Computed values

orthorhombic YbBi2 (space group Cmcm, orthorhombic) by r²SCAN+rVV10 -> reflectance trough wavelength 480 nm, reflectance R(λ_dip) 53 %
CaAu2Ge2 (space group I4/mmm) by r2SCAN -> reflectance trough wavelength 400 nm, reflectance R(λ_dip) 42 %
orthorhombic MgZrIn (space group Amm2, orthorhombic) by r2SCAN -> reflectance trough wavelength 440 nm, reflectance R(λ_dip) 47 %
orthorhombic YHf2ZrN4 (space group Imma, orthorhombic) by r2SCAN -> reflectance trough wavelength 420 nm, reflectance R(λ_dip) 7 %
SrGa3Sn (space group Imm2) by r2SCAN -> reflectance trough wavelength 650 nm, reflectance R(λ_dip) 58 %
tetragonal HfZr2InN (space group P4/mmm, tetragonal) by r2SCAN -> reflectance trough wavelength 680 nm, reflectance R(λ_dip) 43 %
orthorhombic Sc3AlO (space group Cmmm, orthorhombic) by r2SCAN -> reflectance trough wavelength 720 nm, reflectance R(λ_dip) 48 %
hexagonal Sr2Pd6P3 (space group P-62m, hexagonal) by r2SCAN -> reflectance trough wavelength 480 nm, reflectance R(λ_dip) 48 %
cubic CaY6S8 (space group Fm-3m, cubic) by r2SCAN -> reflectance trough wavelength 500 nm, reflectance R(λ_dip) 3 %
monoclinic ICl5 (iodine pentachloride) (space group Pm, monoclinic) by r²SCAN+rVV10 -> reflectance trough wavelength 410 nm, reflectance R(λ_dip) 15 %
hexagonal LaScAl6 (space group P-6m2, hexagonal) by r2SCAN -> reflectance trough wavelength 720 nm, reflectance R(λ_dip) 60 %
tetragonal Sr2Au3Ga4Si (space group P-4m2, tetragonal) by r2SCAN -> reflectance trough wavelength 420 nm, reflectance R(λ_dip) 49 %
cubic HfNbMoAl (space group F-43m, cubic) by r2SCAN -> reflectance trough wavelength 520 nm, reflectance R(λ_dip) 45 %
Tb4HfAl15 (space group R-3m) by r2SCAN -> reflectance trough wavelength 570 nm, reflectance R(λ_dip) 56 %
tetragonal ZrAl2Ge (space group I4/mmm, tetragonal) by r2SCAN -> reflectance trough wavelength 730 nm, reflectance R(λ_dip) 55 %
Ba2Pt4Zn3Ga (space group P-4m2) by r2SCAN -> reflectance trough wavelength 480 nm, reflectance R(λ_dip) 43 %